Calculated properties

crystal & symmetry & system & measured & theory & result \\
\hline
TaRh2B4 & Immm & on the lattice of TaCo2B4 & - & PBEsol+DMFT & electronic specific heat coefficient 3.290 mJ/(mol K²) \\
Fe₃S & I4̄, no. 82 & - & density = 7.033 g/cm³ (Cr3P type, 298 K) & r2SCAN & energy above the ground-state hull 191 meV per atom; energy of cohesion 4.32 eV per atom; density of states at the Fermi energy 0.35 per eV per atom; γ_band 3.24 mJ/(mol K²); ρ_calc 6.75 g/cm³ \\
BaLa5Ag6 & Cmmm & - & - & r2SCAN & energy above the ground-state hull 30 meV per atom; energy of cohesion 3.48 eV per atom; density of states at the Fermi energy 0.78 per eV per atom; γ_band 22.2 mJ/(mol K²); ρ_calc 7.15 g/cm³ \\
TiGeO4 & Cmmm & - & - & r2SCAN, harmonic & upper-to-lower edge frequency ratio of the lowest phonon band gap (r2SCAN, 1 if no gap) 1; r2SCAN ZPE 77.6 meV per atom; DFT (r2SCAN) vibrational entropy at T = 298 K 88.8 J/(mol K) \\
Sn₂CoCu₄Ag & Pmm2, no. 25 & +2% equibiaxial strain in (010), other strain components zero & - & PBEsol+DMFT & electronic specific heat coefficient 32.272 mJ/(mol K²) \\
Ni₂LaMgSb₂ & P3̄m1, no. 164 & in the unit cell of MgLaNi₂As₂ & - & PBEsol+DMFT & electronic specific heat coefficient 6.900 mJ/(mol K²) \\
Ga₂PdSc₅ & I4/mcm, no. 140 & - & - & r2SCAN & energy above the ground-state hull 62 meV per atom; energy of cohesion 4.33 eV per atom; density of states at the Fermi energy 0.70 per eV per atom; γ_band 13.20 mJ/(mol K²); ρ_calc 4.74 g/cm³ \\
La2NiRh4Ge3 & P-4m2 & - & - & r2SCAN & energy above the ground-state hull 38 meV per atom; energy of cohesion 5.42 eV per atom; density of states at the Fermi energy 0.56 per eV per atom; γ_band 13.2 mJ/(mol K²); ρ_calc 8.82 g/cm³ \\
Ni₂FeW & I4̄m2, no. 119 & - & - & r2SCAN & energy above the ground-state hull 188 meV per atom; energy of cohesion 5.39 eV per atom; density of states at the Fermi energy 0.88 per eV per atom; γ_band 8.28 mJ/(mol K²); ρ_calc 12.51 g/cm³; spin-orbit-corrected formation energy per atom 0.102 eV per atom \\
MnTi2Se2S2 & C2/m & - & - & r2SCAN & energy above the ground-state hull 8 meV per atom; energy of cohesion 4.74 eV per atom; density of states at the Fermi energy 0.23 per eV per atom; γ_band 3.71 mJ/(mol K²); ρ_calc 4.56 g/cm³ \\
double perovskite GdSr₂SbO₆ & - & - & - & r2SCAN & vib. entropy (50 K) 18 J/(mol K); vib. entropy (100 K) 67 J/(mol K); vib. entropy (200 K) 161 J/(mol K); vib. entropy (298 K) 235 J/(mol K); vib. entropy (600 K) 390 J/(mol K); vib. entropy (1000 K) 513 J/(mol K) \\
AgCuZr₂ & P4mm, no. 99 & - & - & r2SCAN & energy above the ground-state hull 38 meV per atom; energy of cohesion 4.64 eV per atom; density of states at the Fermi energy 0.56 per eV per atom; γ_band 5.32 mJ/(mol K²); ρ_calc 7.86 g/cm³ \\